Formula & Symmetry & Case & Functional & Result \\
\hline
SnPb$_4$Se$_2$Te$_3$(100) slab & I4mm & 8.9 Å film & DFT-PBEsol & surface energy 0.30 J m⁻² \\
NaAgHgGeSSe3 & P1 & +2% biaxial strain in the (010) plane, other dimensions held & PET-OMat-S (machine-learned potential) & frequency of the lowest Γ-point optical mode (negative values denote imaginary frequencies) 24.24 1/cm \\
CrSrF$_4$(101) slab & I4/mcm & F-terminated, with Cr beneath, from the bulk band edges & r2SCAN+U & E$_{vac}$ − E$_{VBM}$ 5.29 eV \\
MgSr$_6$Ba$_2$ & P-6m2 & - & DFT-r2SCAN & first-neighbor distance r(Sr–Mg) 3.63 angstrom; shortest Sr–Sr distance 4.05 angstrom; shortest Ba–Ba distance 4.33 angstrom \\